Calculated properties

delafossite PdCoO2 (space group R-3m) was studied in PET-MAD-S 1.6 (machine-learned potential), where its unit cell volume (hexagonal axes) equals 122.9 Å³, its number of atoms in the cell equals 12 and its volume per atom equals 10.24 Å³.

Within revPBE+D3, ZnB12O24H10 (space group P2_1/c, #14) is found to have a unit-cell volume (94 atoms) of 849.8 Å³.

BiAgO2 (space group R-3m) was studied in SevenNet-l3i5 (machine-learned potential), where its unit cell volume (hexagonal axes, Z = 3) equals 227.4 Å³.

Within GGA-PBEsol, rock-salt SnSb is found to have a cell volume of 224.4 Å³, a number of atoms in the cell of 8 and a volume per atom of 28.05 Å³.

RbBrCl2 (space group R-3m, #166) was studied in GGA-PBEsol, where its conventional cell volume (hexagonal axes, Z = 3) equals 354.7 Å³.

Within r2SCAN+SOC, In2CdZn3P2N8 (space group P1, #1) is found to have a cell volume (16 atoms) of 191.4 Å³ and a volume per atom of 11.96 Å³.

the potassium thallium magnesium bromide KTlMgBr6 (space group P-31c, #163) was studied in r2SCAN+rVV10, where its cell volume V (Z = 2) equals 592.2 Å³.

SnGeO4 (space group Pmn21) was studied in PET-OMat-S (machine-learned potential), where its cell volume equals 134.0 Å³ and its number of formula units Z equals 2.